DFT results

triclinic Y2Te4SO14 (space group P-1) by r²SCAN → conduction-band density-of-states effective mass 3.9 m_0, conduction-band effective DOS at room temperature 2e+20 cm^-3, gap to the next-higher conduction band 0.13 eV, valence-band hole effective mass 6.9 m_0, valence band DOS mass 9.8 m_0, effective density of states in the valence band at room temperature 7.7e+20 cm^-3
Y3CTe (space group Cmcm) by r²SCAN → ΔH_f -0.91 eV atom⁻¹
cubic Ba2IrPdZn6 (space group Fm-3m) by r²SCAN → density ρ 6.91 g/cc
monoclinic W2Ta3 (space group C2/m) by SevenNet-0 (machine-learned potential) → VRH shear modulus G 39.24 GPa, Hill-averaged Young's modulus 111.6 GPa, Hill-averaged Poisson ratio 0.422, longitudinal wave velocity of the polycrystalline aggregate 4.089 km/s, speed of sound (shear waves, polycrystal) 1.502 km/s, θ_D^el 196.0 K [measured: Ta0.60W0.40 (alloy, A2 (bcc), Im-3m): Debye temperature 291 K (calorimetric, low-temperature limit); Ta0.6W0.4 (alloy, Im-3m): Young's modulus 290 GPa (polycrystal, powder metallurgy, read from smoothed curve)]